Be1 Cd3 S4 in P-43m, lithium at the cadmium position
functional: r²SCAN with HSE06 band edges
number of unpaired electrons in the +1 charge state: 0.00
number of unpaired electrons in the 0 charge state: 1
number of unpaired electrons in the -1 charge state: 0.00

B2 Ba1 Se4 in Cccm, boron on the selenium site, at fractional coordinates (0.25, 0.89, 0), position 8l
functional: r²SCAN+rVV10 with HSE06 band edges
remark: further charges may be stable
number of unpaired electrons in the +1 charge state: 0.00
number of unpaired electrons in the 0 charge state: 1
number of unpaired electrons in the -3 charge state: 0.00

La5 Li5 N12 Si4 in P-4b2, nitrogen vacancy, crystallographic site 8i, (x, y, z) = (0.03, 0.33, 0.81)
functional: r²SCAN with HSE06 band edges
number of unpaired electrons in the +3 charge state: 0.00
number of unpaired electrons in the +2 charge state: 1
number of unpaired electrons in the +1 charge state: 0.00
number of unpaired electrons in the 0 charge state: 1

wurtzite ZnO in P63mc, Cu on Zn's site
functional: r²SCAN with HSE06 band edges
number of unpaired electrons in the +1 charge state: 2
number of unpaired electrons in the 0 charge state: 1

diamond-cubic Ge in Fd-3m, Mg on Ge's site
functional: r²SCAN with HSE06 band edges
remark: further charges may be stable
number of unpaired electrons in the 0 charge state: 0.00
number of unpaired electrons in the -1 charge state: 1
number of unpaired electrons in the -2 charge state: 0.00

aluminum arsenate (AlAsO4) in P3121, fluorine at the oxygen position, 6c site (0.11, 0.7, 0.28)
functional: r²SCAN with HSE06 band edges
number of unpaired electrons in the +1 charge state: 0.00
number of unpaired electrons in the 0 charge state: 1
number of unpaired electrons in the -1 charge state: 0.00

c-silicon, carbon interstitial
functional: r²SCAN with HSE06 band edges
number of unpaired electrons in the +1 charge state: 1
number of unpaired electrons in the 0 charge state: 0.00
number of unpaired electrons in the -1 charge state: 1

Sr3CaHf4O12 in Pm, La on Ca's site
functional: r²SCAN with HSE06 band edges
remark: further charges may be stable
number of unpaired electrons in the +1 charge state: 0.00
number of unpaired electrons in the 0 charge state: 1

Bi6 O15 P2 Zn1 in C2, interstitial bismuth
functional: r²SCAN with HSE06 band edges
remark: further charges may be stable
number of unpaired electrons in the +3 charge state: 0.00
number of unpaired electrons in the +2 charge state: 1
number of unpaired electrons in the +1 charge state: 0.00

Lu2 O6 W1 in P212121, niobium at the tungsten position
functional: r²SCAN with HSE06 band edges
number of unpaired electrons in the +2 charge state: 1
number of unpaired electrons in the +1 charge state: 0.00
number of unpaired electrons in the 0 charge state: 1
number of unpaired electrons in the -1 charge state: 0.00

Ti2O(PO4)2 in P-1, Nb on Ti's site, site 2i at 0.28 0.77 0.15
functional: r²SCAN with HSE06 band edges
remark: further charges may be stable
number of unpaired electrons in the +1 charge state: 0.00
number of unpaired electrons in the 0 charge state: 1

orthorhombic silicon phosphide in Cmc21, silicon vacancy, site at 0 0.2 0.44, multiplicity 4, Wyckoff letter a
functional: r²SCAN+rVV10 with HSE06 band edges
remark: further charges may be stable
number of unpaired electrons in the 0 charge state: 0.00
number of unpaired electrons in the -1 charge state: 1
number of unpaired electrons in the -2 charge state: 0.00

C15H13ClN2O2S in P-1, fluorine at the oxygen position, crystallographic site 2i, (x, y, z) = (0.43, 0.43, 0.11)
functional: r²SCAN+rVV10 with HSE06 band edges
number of unpaired electrons in the +1 charge state: 0.00
number of unpaired electrons in the 0 charge state: 1
number of unpaired electrons in the -1 charge state: 0.00

ZnTa2O6 in Pbcn, Ti on Ta's site, site 4c at 0 0.78 0.25
functional: r²SCAN with HSE06 band edges
remark: further charges may be stable
number of unpaired electrons in the -1 charge state: 0.00
number of unpaired electrons in the -2 charge state: 1

Mg3TeSe2 in Cc, Li on Mg's site, site 4a at 0.03 0.24 0.5
functional: r²SCAN+rVV10 with HSE06 band edges
remark: further charges may be stable
number of unpaired electrons in the 0 charge state: 1
number of unpaired electrons in the -1 charge state: 0.00

Ag2 Cd1 Se4 Si1 in I-42m, cadmium vacancy
functional: r²SCAN+rVV10 with HSE06 band edges
remark: further charges may be stable
number of unpaired electrons in the 0 charge state: 0.00
number of unpaired electrons in the -1 charge state: 1
number of unpaired electrons in the -2 charge state: 0.00

Ca1 O21 P6 Ta2 in C2/m, calcium vacancy
functional: r²SCAN with HSE06 band edges
remark: further charges may be stable
number of unpaired electrons in the +4 charge state: 0.00
number of unpaired electrons in the +3 charge state: 1
number of unpaired electrons in the +2 charge state: 0.00
number of unpaired electrons in the -1 charge state: 1
number of unpaired electrons in the -2 charge state: 0.00

cadmium telluromolybdate (CdMoTeO6) in P-421m, nitrogen at the oxygen position, 4e Wyckoff site, (x, y, z) = (0.28, 0.78, 0.79)
functional: r²SCAN+rVV10 with HSE06 band edges
remark: further charges may be stable
number of unpaired electrons in the +3 charge state: 2
number of unpaired electrons in the 0 charge state: 1
number of unpaired electrons in the -1 charge state: 0.00

palladium selenite (PdSeO3) in C2/m, nitrogen at the oxygen position, crystallographic site 4i, (x, y, z) = (0.11, 0, 0.87)
functional: r²SCAN+rVV10 with HSE06 band edges
number of unpaired electrons in the 0 charge state: 1
number of unpaired electrons in the -1 charge state: 0.00

F1 O5 Se1 Sr1 V1 in Pbca, oxygen vacancy, 8c site (0.13, 0.61, 0.39)
functional: r²SCAN with HSE06 band edges
remark: further charges may be stable
number of unpaired electrons in the +2 charge state: 0.00
number of unpaired electrons in the +1 charge state: 1
number of unpaired electrons in the 0 charge state: 0.00

Al2 Ba1 Te4 in P4/nbm, fluorine at the tellurium position
functional: r²SCAN+rVV10 with HSE06 band edges
number of unpaired electrons in the +1 charge state: 0.00
number of unpaired electrons in the 0 charge state: 1
number of unpaired electrons in the -1 charge state: 0.00

La4SiO8 in Pnma, Cr on La's site, site 4c at 0.01 0.25 0.01
functional: r²SCAN with HSE06 band edges
number of unpaired electrons in the +3 charge state: 0.00
number of unpaired electrons in the +2 charge state: 1
number of unpaired electrons in the +1 charge state: 2
number of unpaired electrons in the 0 charge state: 3
number of unpaired electrons in the -1 charge state: 4

cubic scandium nitride, nitrogen vacancy
functional: r²SCAN with HSE06 band edges
remark: further charges may be stable; Its formation energy is below zero at every Fermi level, so either the crystal takes up this defect in bulk, or a competing phase that would limit it isn't listed
number of unpaired electrons in the +2 charge state: 1

chalcopyrite lithium aluminum telluride, silicon at the aluminum position
functional: r²SCAN+rVV10 with HSE06 band edges
number of unpaired electrons in the +1 charge state: 0.00
number of unpaired electrons in the 0 charge state: 1
number of unpaired electrons in the -1 charge state: 0.00